First-principles data

Formula  Symmetry  Functional  Result
rhombohedral FeCoSr<sub>2</sub>O<sub>6</sub>  R-3m, #166  r2SCAN  conventional cell volume (hexagonal axes) 685.8 Å³; number of formula units Z 6
monoclinic Li<sub>2</sub>NaI<sub>3</sub>Br<sub>6</sub>  C2/m, #12  HSE06  cell volume 809.3 Å³; number of formula units Z 2; volume per atom 33.72 Å³
rhombohedral HfCaN<sub>2</sub>  R-3m, #166  SOGGA  volume of the unit cell (hexagonal axes) 151.9 Å³; number of atoms in the cell 12; volume per atom 12.66 Å³
In2TeSe  P-6m2  HSE06+D3  conventional cell volume (8 atoms) 246.3 Å³
Zn2InGa6  C2/m  r2SCAN  unit cell volume (18 atoms) 340.4 Å³
rhombohedral CdHgSeTe  R3m, #160  RPBE  unit-cell volume (hexagonal axes) 417.3 Å³; number of formula units Z 3
monoclinic Cd<sub>4</sub>K<sub>2</sub>RbCsAs<sub>4</sub>  C2/m, #12  optB88-vdW  volume of the conventional unit cell (24 atoms) 752.9 Å³
tetragonal PdFeSi  P4/nmm, #129  r2SCAN  cell volume V (6 atoms) 78.00 Å³
orthorhombic BiCaBa<sub>3</sub>I<sub>5</sub>  Cmmm, #65  vdW-DF-cx  cell volume V 963.6 Å³; number of formula units Z 2
cubic ordered Ba<sub>0.25</sub>Sr<sub>0.75</sub>Mg  Im-3m, #229  HSEsol  volume of the unit cell 596.4 Å³; number of atoms in the cell 16
monoclinic La<sub>4</sub>N<sub>2</sub>O<sub>3</sub>  C2/m, #12  MACE-MPA-0+D3(BJ) (machine-learned potential)  conventional cell volume 339.0 Å³; number of formula units Z 2
ordered Hf<sub>0.5</sub>Zr<sub>0.5</sub>O<sub>2</sub>  I4<sub>1</sub>/a, #88  PBE  cell volume (24 atoms) 273.3 Å³; volume per atom 11.39 Å³